Simulation summary

compound & symmetry & theory & result \\
\hline
TiSi$_3$O$_8$ & Cmmm & PET-OMAD-S (machine-learned potential) & unit cell volume (Z = 2) 203.2 Å³ \\
Cd2Hg4Se3S3 & P1 & Stillinger-Weber (force field) & unit cell volume 317.6 Å³; number of formula units Z 1 \\
Zn2WTe2Cl4 & R3m & r2SCAN+rVV10 & unit cell volume (hexagonal axes) 614.5 Å³; number of formula units Z 3 \\
B2 CuZn & - & DFT (PBEsol) & unit cell volume (2 atoms) 24.72 Å³ \\
GaTa$_3$N$_6$ & Cmc2$_1$ & r2SCANh & unit cell volume 424.0 Å³; number of atoms in the cell 40; volume per atom 10.60 Å³ \\
TaNbN$_2$ & P-6m2 & PET-OMat-S (machine-learned potential) & unit cell volume 43.36 Å³; number of formula units Z 1 \\
TaW$_3$ & Pm-3m & EAM (force field) & unit cell volume (4 atoms) 70.23 Å³ \\
Ba$_8$MnFe$_3$S$_{16}$ & Pm & r2SCAN+rVV10 & unit cell volume 716.8 Å³; number of formula units Z 1 \\
HfAuIn & F-43m & DFT (PBEsol) & unit cell volume 261.0 Å³; number of formula units Z 4; volume per atom 21.75 Å³ \\
La$_2$N & R-3m & r2SCAN+D4 & unit cell volume (hexagonal axes) 236.2 Å³; number of atoms in the cell 9 \\
W$_8$MoCd & C2/m & DFT (r2SCAN) & unit cell volume 650.4 Å³; number of formula units Z 4 \\
Rb$_3$YCl$_6$ & R-3 & hybrid DFT (HSE06) & unit cell volume (hexagonal axes) 1090 Å³; number of atoms in the cell 30 \\